Calculated properties

1. CdTe(110) on an InGaSb2(112) [zincblende (110)] substrate, fit 2: r2SCAN+rVV10 with dielectric-dependent hybrid r2SCAN band edges (remark: not checked against measurements) valence offset (film less substrate) -1.00 eV, conduction offset (film less substrate) 0.56 eV
2. Y2Ti2O7(110) on a Ge(110) substrate: r2SCAN+rVV10 with HSE06 band edges valence offset (film less substrate) -3.68 eV, conduction offset (film less substrate) 0.151 eV
3. CsSc6S9 (P-31m), no spin: r2SCAN+rVV10 density 2.82 g/cm³, cohesive energy 5.51 eV/atom, states at Fermi level 0.284 per eV per atom
4. BaZn3ScGaO7 (P63mc): r2SCAN electron Frohlich coupling 2.61, electron polaron binding 110 meV, electron polaron mass 0.59 m_e, hole Frohlich coupling 7.81, mean longitudinal polar phonon 41 meV
5. Sr2RhTaO6 (I4/m), Rh_{Sr} center, in the growth that favours it most: r2SCAN with HSE06 band edges formation energy with Fermi level at valence band top (charge +1) 1.36 eV, formation energy with Fermi level at valence band top (charge 0) 2.41 eV, formation energy with Fermi level at valence band top (charge -1) 4.69 eV, formation energy with Fermi level at valence band top (charge -2) 7.34 eV, formation energy with Fermi level at valence band top (charge -3) 10.56 eV
6. VCo3Ni4 (I4/mmm): r2SCAN largest atomic moment 2.15 μB, magnetisation 0.74 T, size of the spin polarisation at Fermi level 78 %
7. Cs8H5F3 (R-3m): r2SCAN+rVV10 energy above hull 8 meV/atom, cohesive energy 2.56 eV/atom, density 4.04 g/cm³
8. ScTa2C3 (Immm): r2SCAN shear modulus 217 GPa, Young's modulus 519 GPa, Poisson ratio 0.19, density 10.8 g/cm³, hydrostatic bulk modulus 282 GPa, universal anisotropy index 0.05
9. Zr3IrPt2Al3 (P-62m): r2SCAN calculated band gap 0.00 eV
10. Ba7Zr(BO3)6 (R-3), Zr_{Ba} center, site 3a at 0 0 0: DD-RSH-CAM (remark: further charges may be stable) transition level above valence band (+2/+1) 6.21 eV, transition level below conduction band (+2/+1) 1.62 eV, transition level above valence band (+1/0) 7.12 eV, transition level below conduction band (+1/0) 0.71 eV
11. (010) CoPt2Ni3 surface (Cm), 7.9 Å film: PBEsol net moment 0.82 μB/atom
12. pseudobrookite-type Ga2TiO5: r2SCANh energy of formation -2.54 eV/atom
13. SrAgBiSe3 (P21/m): HSE06 calculated least direct gap 1.66 eV, calculated band gap with spin-orbit coupling 0.95 eV, calculated least direct gap with spin-orbit coupling 1.03 eV
14. Mo6GaSi (Pm-3): PET-MAD-S 1.6 (machine-learned potential) lowest optical phonon at the zone centre (negative if imaginary) 142.9 cm⁻¹
15. LaMg2GaGe (I4mm): r2SCAN states at the Fermi level per eV per atom of its element (La 5d) 0.80, states at the Fermi level per eV per atom of its element (La 4f) 0.099, states at the Fermi level per eV per atom of its element (Ga 4s) 0.070, states at the Fermi level per eV per atom of its element (Ga 4p) 0.42, states at the Fermi level per eV per atom of its element (Ge 4s) 0.048, states at the Fermi level per eV per atom of its element (Ge 4p) 0.23
16. ordered BaW0.5Mo0.5O4 (I-4): r2SCAN volume 16.8 Å³/atom
17. Hf2PtS4Te2 (Cm): r2SCAN+D3(BJ) mean distance from S to its 3 nearest neighbours 2.490 Å
18. RbSO2Br (Pmmn): r2SCAN+rVV10 electrons per atom (filled shells, Rb 4p) 6.0, band centre from the valence band top (filled shells, Rb 4p) -9.50 eV, electrons per atom (filled shells, S 3p) 2.3, band centre from the valence band top (filled shells, S 3p) -6.07 eV, electrons per atom (filled shells, Br 4p) 5.5, band centre from the valence band top (filled shells, Br 4p) -1.44 eV
19. keatite SiO2: r2SCAN with the gap of HSE06, with independent particles highest principal long-wave refractive index 1.49, energy of the single oscillator that stands for its dispersion 15.2 eV
20. YCuOSe (P4/nmm): HSE06 electronic permittivity 6.47, refractive index 2.54, birefringence 0.183, reflectance below the gap 0.190, electronic polarisability 10.1 Å³ per formula unit
21. MgAg5In2 (I4/mmm): r2SCAN width of hyperbolic range 0.00 eV, mean interband ε2 from 800 to 2500 nm 28
22. MgGaAlTe2Se2 (P1), n-type carriers: HSE06 + SOC Seebeck coefficient at 900 K (doping 1e+18 per cm³) -614 μV/K, Seebeck coefficient at 900 K (doping 1e+19 per cm³) -417 μV/K, Seebeck coefficient at 900 K (doping 1e+20 per cm³) -233 μV/K, Seebeck coefficient at 900 K (doping 1e+21 per cm³) -95 μV/K
23. RuRhCuGe (F-43m): r2SCAN nearest neighbours (Rh–Cu) 2.57 Å, nearest neighbours (Ru–Cu) 2.57 Å, nearest neighbours (Ru–Ge) 2.57 Å
24. Hg2P3Cl (C2/c), v_{Cl} center, in the growth that favours it most: r2SCAN with HSE06 band edges formation energy with Fermi level in mid gap 0.18 eV